Simulation summary

formula	symmetry	case	method	calculated surface bandgap Eg [eV]
Ag2SnTeS2	Cmc21	(100) surface, ending in Ag over S	r2SCAN+rVV10	0.52
PbSnS3	Pnma	(101) surface, ending in Pb over half a plane of S, S, PbS and Sn	r2SCAN+rVV10	0.91
2-MnP4	-	(10-1) slab, outermost layer P, subsurface P and Mn	r²SCAN	0.00